Mn3FeV2Al2 (Fmmm, #69); PBEsol (remark: doubtful); magnetic moment: 0.4 μB/atom
Lu2ZrO5 (P-1); HSE06; theoretical bandgap: 5.5 eV
CsIr2As2 (I4/mmm, #139); r2SCAN; ε_2^inter(0.5 eV): 0.24; ε_2^inter(0.75 eV): 0.97; ε_2^inter(1 eV): 2.4; ε_2^inter(1.25 eV): 5.6; ε_2^inter(1.5 eV): 7.0; ε_2^inter(2 eV): 7.1
Ca2Ni2Ge2N (C2/m); r2SCAN; stiffness coefficient c46: 15.1 GPa
Ti2Ag2Al (I4/mmm, #139); r2SCAN; mean atomic volume: 17 Å³ per atom
Cr2Fe (Cmcm, #63); PBEsol; wavenumber of the lowest-lying optical phonon at the Brillouin zone centre (negative if imaginary): 142.3 1/cm
Ba2Sc2O5 (Ima2); r2SCAN; stiffness coefficient c44: 48.0 GPa; stiffness coefficient c55: 56.8 GPa; stiffness coefficient c66: 56.3 GPa
LiAuSe (Fddd); r2SCAN; electron band mass: 0.27 mₑ
C24H42As2Cl2Pd (P-1, #2); r²SCAN+rVV10; average Bader volume of Pd: 19.9 Å^3; average Bader volume of C: 10.6 Å^3; average Bader volume of As: 15.0 Å^3; average Bader volume of H: 6.7 Å^3; average Bader volume of Cl: 33.1 Å^3
ZrNi6Si6 (P6/mmm); LDA (remark: doubtful: the average over energy may be far from the value at the Fermi level itself, and can even change the other way); density of states within about 0.4 eV of the Fermi energy: 0.562 states/eV per atom
Ni3In2Se2 shandite, biaxial ε_∥ = +2%, (0001) plane; optB88-vdW; density of states within about 0.2 eV of the Fermi energy: 0.587 states/eV per atom
MgCo4Al8 (I4/mmm, #139); r2SCAN; ratio of absorption cross-section to particle volume for a small sphere suspended in water at wavelengths of 400 to 700 nm: 15 μm²/μm³; ratio of absorption cross-section to particle volume for a small sphere suspended in water at wavelengths of 700 to 1350 nm: 6.4 μm²/μm³